Simulation summary

MgZnO$_2$ [Pmc2$_1$] by HSEsol -> volume of the conventional unit cell 92.64 Å³, number of formula units Z 2, volume per atom 11.58 Å³
Au$_3$Ag$_4$Co$_2$In$_3$ [P3m1] by SevenNet-l3i5 (machine-learned potential) -> volume of the conventional unit cell 219.1 Å³, number of atoms in the cell 12
FeAl$_2$Ge [P6$_3$/mmc] by r2SCAN meta-GGA -> volume of the conventional unit cell 110.9 Å³, number of atoms in the cell 8
AgMo3 [Pm-3m] by GGA-PBE -> volume of the conventional unit cell (4 atoms) 63.74 Å³
TiMo3S8 [P-6m2] by r2SCAN+D3(BJ) -> volume of the conventional unit cell (Z = 1) 217.4 Å³
MoPd$_{16}$Si$_{15}$ [Cm] by r2SCAN meta-GGA -> volume of the conventional unit cell 947.8 Å³, number of formula units Z 2, volume per atom 14.81 Å³
EuPbTi$_2$O$_6$ [I$\bar{4}$2m] by DFT-LDA -> volume of the conventional unit cell (Z = 2) 229.3 Å³
Li$_6$TlIrO$_6$ [R$\bar{3}$m] by r2SCAN meta-GGA -> volume of the conventional unit cell (hexagonal axes) 418.3 Å³, number of atoms in the cell 42, volume per atom 9.960 Å³
AgCu$_2$S$_2$O$_{10}$ [C2/m] by r2SCAN meta-GGA (remark: doubtful: a label or description may not fit the structure that was computed) -> volume of the conventional unit cell 359.9 Å³, number of formula units Z 2
RbK2AgO2 [I4/mmm] by HSE06 hybrid DFT -> volume of the conventional unit cell (12 atoms) 281.8 Å³
Pb$_4$Bi$_2$Se$_7$ [C2/m] by r2SCAN+rVV10 -> volume of the conventional unit cell 772.5 Å³, number of formula units Z 2
Cu2HgPbS3Se [Cm] by GGA-PBEsol -> volume of the conventional unit cell 359.6 Å³, number of atoms in the cell 16